DFT-PBE gives Al4Si2C5 in R-3m a theoretical smallest direct band-gap energy Eg,dir of 1.66 eV.

DFT-HSE06 predicts that Li3PbI5 in Cm has a theoretical smallest direct band-gap energy Eg,dir of 2.81 eV.

DFT-HSE06 gives NaZnVO4 in I-4 a theoretical smallest direct band-gap energy Eg,dir of 5.11 eV.

DFT-HSE06 gives Rb₂WMo₂O₁₀ in P2₁2₁2₁, #19 a theoretical smallest direct band-gap energy Eg,dir of 4.58 eV.

DFT-HSE06 gives BaBeSiO4 in P63 a theoretical smallest direct band-gap energy Eg,dir of 6.60 eV.

DFT-r2SCAN gives Cs₃RhO₃ in P1̄, #2 a theoretical smallest direct band-gap energy Eg,dir of 0.68 eV.

DFT-HSE06 predicts that RbAgS in Cmcm has a theoretical smallest direct band-gap energy Eg,dir of 3.33 eV.

DFT-HSE06 gives Be₂NH in R3̄m, #166 a theoretical smallest direct band-gap energy Eg,dir of 5.79 eV.

DFT-r2SCAN predicts that Sb₂O₂(CO₃) in Pc, #7 has a theoretical smallest direct band-gap energy Eg,dir of 3.52 eV.

Measurements on PbTe (Fm-3m) find a smallest direct gap of 0.32 eV (rocksalt, 300 K, direct). DFT-HSE06 predicts that rocksalt PbTe has a theoretical smallest direct band-gap energy Eg,dir of 1.15 eV.

r2SCANh predicts that Cd₂B₂O₅ in Pc, #7 has a theoretical smallest direct band-gap energy Eg,dir of 3.87 eV and a mass density of 5.34 g/cm³.

DFT-HSE06 gives K₄PdH₄Te in C2/m, #12 a theoretical smallest direct band-gap energy Eg,dir of 2.97 eV.